intermetallic CrMn$_2$Pt (P4/mmm) | HSE06 (remark: doubtful) | total magnetic moment: 3.95 μB/formula unit
Rb$_5$CuPu$_6$Cl$_{36}$ (rubidium copper plutonium chloride) (P3) | r2SCAN+U (remark: the magnetic order is undecided) | magnetic moment per formula unit: 0.00 μB
Sc$_{11}$Te$_{16}$ (scandium telluride) (P2/m) | r2SCAN+rVV10 | total spin moment: 0.00 μB per formula unit
Ag$_2$BeCl$_6$ (silver beryllium chloride) (C222) | r2SCAN+rVV10 | total magnetic moment: 0.00 μB per formula unit
Nb$_9$Se (niobium selenide) (Cmcm) | r²SCAN | total magnetic moment: 0.00 μB/formula unit
intermetallic FeCo (R$\bar{3}$m) | PBE | total spin moment per formula unit: 4.48 μB
Ni$_{20}$Al$_3$B$_6$ (nickel aluminum boride) (Fm$\bar{3}$m) | r²SCAN | net moment per formula unit: 0.00 μB
YZr4N4 (I4/m) | r2SCAN+rVV10 | total magnetic moment: 0.00 μB per formula unit
KAg$_2$TaS$_4$ (potassium silver tantalum sulfide) (Ama2) | r2SCAN+rVV10 | net moment: 0.00 μB/formula unit
Co7As (P-6m2) | r²SCAN | total magnetic moment per formula unit: 12.01 μB
chalcopyrite MgSnAs$_2$ | r2SCAN+rVV10 | magnetic moment per formula unit: 0.00 μB
intermetallic MnFe$_3$PdNi (Pm) | HSE12 (remark: another spin order may be lower) | magnetic moment: 14.29 μB per formula unit
MnCu$_2$Al Heusler alloy (Fm$\bar{3}$m) | r²SCAN | magnetic moment: 3.83 μB/formula unit
Cs2Ti2TeSe3 (P1) | r²SCAN (remark: another spin order may be lower) | magnetic moment per formula unit: 2.0 μB
ZrNbO$_4$ (zirconium niobium oxide) (C2/m) | HSE06 | total spin moment per formula unit: 0.00 μB
intermetallic MnCu$_{12}$Ga$_3$ (P4/mmm) | r²SCAN | magnetic moment: 0.00 μB per formula unit